Computed values

When the (110) surface of Ti2FeCoSb2 [I-42d] (4.1 Å film) is calculated with PBEsol, the mean nearest-neighbour distance is 2.209 Å, the film thickness (nucleus to nucleus) is 2.569 Å and the separation of the closest pair of atoms is 1.993 Å.
When C10H12S3 [C2/m] is calculated with r²SCAN+rVV10, the avg. Bader charge (C) is -0.05 e, the avg. Bader charge (H) is 0.03 e and the avg. Bader charge (S) is 0.06 e.
We ran r2SCAN on RbCoUS3 [Cmcm] and found that its E_form is -1.46 eV/atom.
We ran r2SCAN on CaAgF4 [I41/a] and found that its critical temperature for antiferromagnetic order is 17 K, its molecular-field ordering temperature is 24 K, its asymptotic Curie temperature is -22 K, its magnon bandwidth W is 13 meV, its spin-wave velocity along the fastest direction is 8.1 km/s and its min. magnon speed is 4.4 km/s.
We ran r²SCAN+rVV10 on P63/mmc Cr2AlC(0001) on Fm-3m KF(100) and found that its minimum atom–atom distance between film and substrate is 1.76 Å and its interface dipole is 1.98 eV.
When CaI2 (calcium diiodide) [P-3m1] (r2SCAN+rVV10 optimized structure) is calculated with LC-ωPBE, the calculated minimum direct band gap is 9.98 eV.
When CuY3N2S2 [P-4m2] is calculated with optB88-vdW, the calculated band gap is 0.77 eV.
When BaIn2As2 [P2/m] is calculated with r²SCAN+rVV10, the nearest-neighbour In–As distance is 2.68 Å and the nearest-neighbour Ba–As distance is 3.21 Å.
When the (100) surface of Co5Al4Ge [P4/mmm] (ending in 5 Co over Al4Ge and, on the other side, ending in Al4Ge over 5 Co) is calculated with r2SCAN, the mean E_surf is 2.51 J/m^2 and the average tensile surface stress (τ_11 + τ_22)/2 is 2.4 N/m.
We ran r²SCAN+rVV10 on Cs2Rb3KCl6 [C2/m] and found that its average volume of cesium atoms by Bader partitioning is 38.7 Å³, its average volume of rubidium atoms by Bader partitioning is 29.1 Å³, its average volume of potassium atoms by Bader partitioning is 23.3 Å³ and its average volume of chlorine atoms by Bader partitioning is 39.9 Å³.
When Ba3Bi(BO3)3 [R-3] (at 300 kelvin) is calculated with r2SCAN, the median phonon mean free path for heat conduction is 17 nm, the median v_g (heat carriers) is 2.2 km/s and the median phonon lifetime (heat-carrying modes) is 4.6 ps.
When ScSbO4 [Pbcn] is calculated with r²SCAN+rVV10, the net magnetic moment μ is 0.00 μB per atom.